As1 Ca1 H1 O4 (P1) by DFT-r2SCAN -> net moment m per formula unit 0.00 μB
NdGaO3 (neodymium gallate) (R-3c) by DFT-PBEsol (remark: other calculations of this phase find no net moment) -> net magnetic moment 3.0 μB/formula unit
Cr1 F3 In1 (P4/mmm) by r2SCAN+U -> net magnetic moment 0.00 μB per formula unit
Rb2LiLaF6 (Fm-3m) by DFT-r2SCAN -> total spin moment 0.00 μB/formula unit
Ba6N3H2Br (P-3m1) by DFT-r2SCAN -> total magnetic moment per formula unit 0.00 μB
NaSbO2(OH)2 (Fdd2) by r2SCAN+rVV10 -> magnetic moment per formula unit 0.00 μB
As4 Hf1 Ni4 (P-6m2) by r2SCAN+rVV10 -> total magnetic moment per formula unit 0.00 μB
Cl2 Nb1 S2 (P-1) by r2SCAN+D4 -> magnetic moment 0.00 μB per formula unit
Co3 Fe2 Y1 (R3m) by DFT-r2SCAN -> net moment per formula unit 9.93 μB
Ir1 Sb1 U1 (F-43m) by r2SCAN+SOC (remark: another spin order may be lower) -> net magnetic moment 1.89 μB/formula unit
Al2 Cs1 Na1 S2 Te2 (C2/m) by r2SCAN+rVV10 -> net moment per formula unit 0.00 μB
Ag2PtMoTe6 (P3m1) by r2SCAN+rVV10 -> net magnetic moment 0.00 μB/formula unit
Cr1 Li3 S8 U3 (R-3m) by DFT-r2SCAN -> total magnetic moment 11.00 μB per formula unit
La2 Mn1 Rh1 Si4 (Amm2) by DFT-r2SCAN -> magnetic moment per formula unit 0.00 μB
Fe1 Ga1 Pt3 (C2/c) by r2SCAN+rVV10 -> magnetic moment per formula unit 3.88 μB
H5 K2 N1 (Cm) by DFT-PBE -> magnetic moment 0.00 μB per formula unit
Ag1 Cd2 In1 S4 (Cm) by HSE06+D3 -> net moment per formula unit 0.00 μB
Hf1 I8 Zr1 (P2) by DFT-r2SCAN -> total magnetic moment per formula unit 0.00 μB
Ca7 Mg2 Se5 Te4 (P-3m1) by DFT-r2SCAN -> magnetic moment 0.00 μB/formula unit
Nd2CuO4 (I4/mmm) by DFT-PBE (remark: other calculations of this phase find no net moment) -> total spin moment 5.68 μB per formula unit
Ag1 Cu3 S5 (R3m) by DFT-r2SCAN -> total magnetic moment 0.00 μB/formula unit
Al1 Co5 Pt1 W1 (Amm2) by DFT-PBEsol (remark: another spin order may be lower) -> net moment per formula unit 3.12 μB
Cr1 Sb2 Ti4 (I4/mcm) by DFT-r2SCAN -> magnetic moment 0.27 μB per formula unit
Co2 Rh3 Ru1 (P3m1) by HISS (remark: another spin order may be lower) -> magnetic moment per formula unit 7.53 μB